Simulation summary

CoInLa4 (F-43m) / r²SCAN+rVV10 / unit cell volume: 2753 Å³ / number of formula units Z: 16
Cu3NiTe4 (P-43m) / r²SCAN / unit cell volume: 191.6 Å³ / number of atoms in the cell: 8
AsSbSe2W (Pca2_1) / HSE06+D3 / unit cell volume: 435.4 Å³ / number of formula units Z: 4 / volume per atom: 21.77 Å³
InPSeZn (R3m) / GGA-PBEsol / unit cell volume (hexagonal axes): 288.7 Å³ / number of atoms in the cell: 12
GeNbO8SiTi (I-4m2) / GGA-PBEsol / unit cell volume: 253.8 Å³ / number of atoms in the cell: 24
OSnTi3 (Pm-3m) / AM05 / unit cell volume: 72.00 Å³ / number of formula units Z: 1
Ba3Br2CaP2 (Cm) / r²SCAN / unit cell volume: 561.6 Å³ / number of formula units Z: 2 / volume per atom: 35.10 Å³
GaInP2 (Cm) / GFN1-xTB (tight binding) / unit cell volume: 577.5 Å³ / number of atoms in the cell: 24 / volume per atom: 24.06 Å³
Pb3Se4Sn (Pm-3m) / GGA-PBE / unit cell volume: 235.5 Å³ / number of atoms in the cell: 8
Ca3Sn2PbTe6 (C2/m) / r²SCAN / unit cell volume: 791.4 Å³ / number of atoms in the cell: 24
ScCuZn2 (F-43m) / r²SCAN / unit cell volume (16 atoms): 238.9 Å³
HgS2Se2Zn3 (P3m1) / LDA / unit cell volume: 173.4 Å³ / number of formula units Z: 1 / volume per atom: 21.68 Å³
Hf3RuCN3 (Pm-3m) / MACE-MPA-0 (machine-learned potential) / unit cell volume: 91.98 Å³ / number of atoms in the cell: 8
Ge2Rh3 (P-3m1) / optB88-vdW / unit cell volume (Z = 1): 77.93 Å³
AgBa3Bi4O12 (Im-3m) / r²SCAN / unit cell volume: 641.6 Å³ / number of formula units Z: 2 / volume per atom: 16.04 Å³
Ag / GGA-PBE / unit cell volume: 71.27 Å³ / number of atoms in the cell: 4 / volume per atom: 17.82 Å³
AsBaIPb (Pmm2) / GGA-PBE / unit cell volume (4 atoms): 205.9 Å³
NbZrN2 (P4/mmm) / GGA-PBEsol / unit cell volume (4 atoms): 44.51 Å³ / volume per atom: 11.13 Å³
O5VW (Pmma) / GGA-PBE / unit cell volume (14 atoms): 158.8 Å³
Cs2AlVTe4 (C2) / r²SCAN / unit cell volume: 675.1 Å³ / number of atoms in the cell: 16 / volume per atom: 42.20 Å³
Li2MgZnH6 (R3) / GGA-PBEsol / unit cell volume (hexagonal axes): 261.5 Å³ / number of formula units Z: 3 / volume per atom: 8.716 Å³
AsIn2N (I-42d) / PET-OMat-S (machine-learned potential) / unit cell volume: 348.4 Å³ / number of atoms in the cell: 16 / volume per atom: 21.77 Å³
AsMn3Sn (P-4m2) / HISS / unit cell volume (Z = 1): 116.2 Å³ / volume per atom: 23.24 Å³
HfNbO6Pb2 (Fm-3m) / r²SCAN / unit cell volume: 547.1 Å³ / number of atoms in the cell: 40